Simulation summary

Task: estimate the M05-2X result for EuLi2GeS4 in I-42m (remark: other calculations of this phase find no net moment).
Answer: net moment per formula unit 7.00 μB

Task: estimate the r2SCAN result for Be3P2 (triberyllium diphosphide) in Ia-3.
Answer: magnetic moment 0.00 μB per formula unit

Task: estimate the PBEsol result for Fe2CeCaO6 in R32 (remark: another spin order may be lower).
Answer: net moment m per formula unit 5.41 μ_B

Q: What does HSE06 give for cubic CaSiO3 perovskite in Pm-3m?
A: The total magnetic moment is 0.00 μB/formula unit.

Q: What does r2SCAN give for MoTh2C2 in P2_1/m?
A: The net moment is 0.00 μB/formula unit.

Q: What does r2SCAN give for Hf2Te in C2/m?
A: The net magnetisation is 0.00 μB per formula unit.

Task: estimate the r²SCAN+rVV10 result for Mg3Bi2O in Cmcm.
Answer: total spin moment 0.00 μB/formula unit

Q: What does PBE give for NbOsB in Pnma?
A: The net magnetic moment is 0.00 μB/formula unit.

Q: What does WC give for PdCoFe2 in Pmmm (remark: another spin order may be lower)?
A: The magnetic moment is 7.33 μB/formula unit.

Task: estimate the r2SCAN result for FeCo2Pt5 in Cmmm (remark: another spin order may be lower).
Answer: net moment per formula unit 9.35 μB

Task: estimate the r2SCAN result for AuPd2Fe in I4/mmm.
Answer: net magnetisation 3.95 μB per formula unit

Task: estimate the r²SCAN+rVV10 result for SnFeNiMgSe4 in P2_1/m.
Answer: total spin moment per formula unit 0.00 μB

Q: What does HSEsol give for Sn2Ag3LiTe4 in P4mm?
A: The magnetic moment is 0.00 μB per formula unit.

Task: estimate the r²SCAN+rVV10 result for Ni5S8 in F-43m.
Answer: magnetic moment 0.00 μB per formula unit

Task: estimate the vdW-DF-cx result for SrCoCuZn in R3m.
Answer: total magnetic moment per formula unit 0.48 μB

Q: What does PBEsol give for Ti4SiN2 in Cmcm?
A: The magnetic moment is 0.00 μB/formula unit.

Q: What does r²SCAN-L give for Fe4Co6Pd5Pt in P-1 (remark: another spin order may be lower)?
A: The net magnetic moment is 24.13 μB/formula unit.

Q: What does r2SCAN give for Al2Pt2Y in I4/mmm?
A: The net magnetisation is 0.00 μB per formula unit.

Q: What does HSE06 give for GaCoRbF6 in P-31c (remark: another spin order may be lower)?
A: The magnetic moment per formula unit is 3.00 μB.

Task: estimate the r²SCAN+U+rVV10 result for Cr2O2ClF in Pmm2.
Answer: magnetic moment per formula unit 6.0 μB

Task: estimate the PBEsol result for Fe4YGe2 in P4_2/mnm.
Answer: net moment m per formula unit 3.58 μ_B

Q: What does HSE06 give for Nb3AuLa12O28 in Pm?
A: The net magnetic moment is 0.00 μB per formula unit.

Q: What does ωB97X give for FeCa2O3 in P-3m1?
A: The magnetic moment is 4.00 μB per formula unit.

Q: What does PBE give for MgYbTm2 in Fm-3m (remark: 4f moments left out)?
A: The net moment is 0.00 μB/formula unit.